InGa2PSb2 in P3m1 by PET-OMat-S (machine-learned potential) => unit cell volume 174.1 Å³, number of atoms in the cell 6
rhombohedral Ga2Al2PN3 in R3m, rhombohedral by r2SCAN => unit cell volume (hexagonal axes, 24 atoms) 308.0 Å³
Rb2MoF4Br2 in I4/mmm by r2SCAN => volume of the unit cell (Z = 2) 428.9 Å³
monoclinic ordered In0.5Ga0.5S in C2/m, monoclinic by rev-vdW-DF2 => cell volume (16 atoms) 387.0 Å³
Sr5Cd3Sb3F7 in P3 by r2SCAN+rVV10 => unit cell volume 833.4 Å³, number of formula units Z 2
tetragonal Eu3TiO5 in I4/mcm, tetragonal by PBE+U => unit cell volume (Z = 4) 554.4 Å³, volume per atom 15.40 Å³
K4AgSnBi2 in Pma2 by r2SCAN+rVV10 => unit cell volume 586.2 Å³, number of atoms in the cell 16
tetragonal MoNiAl2 in P4mm, tetragonal by PBEsol => unit-cell volume 55.59 Å³, number of atoms in the cell 4
tetragonal ordered Zr0.5Hf0.5O2 in I41/a, tetragonal by PBEsol => conventional cell volume (24 atoms) 262.7 Å³, volume per atom 10.95 Å³
orthorhombic ScCuHfSe4 in Imma, orthorhombic by MACE-MPA-0+D3(BJ) (machine-learned potential) => cell volume V 630.3 Å³, number of atoms in the cell 28, volume per atom 22.51 Å³
tetragonal Ti2PtZn in I4/mmm, tetragonal by r2SCAN => cell volume (8 atoms) 123.0 Å³
tetragonal Hf3S in I-4, tetragonal by SevenNet-l3i5 (machine-learned potential) (remark: doubtful) => volume of the conventional unit cell (Z = 8) 612.1 Å³, volume per atom 19.13 Å³
monoclinic In5N2PAs2 in Cm, monoclinic by rev-vdW-DF2 => volume of the conventional unit cell (Z = 2) 454.9 Å³
trigonal MgZn2O3 in P3m1, trigonal by PBE => cell volume 147.9 Å³, number of formula units Z 2
rhombohedral MgHg2Be2Te5 in R3m, rhombohedral by PBEsol => volume of the conventional unit cell (hexagonal axes) 1751 Å³, number of atoms in the cell 60
zinc-blende cupric oxide by PBEsol => unit cell volume 88.35 Å³, number of atoms in the cell 8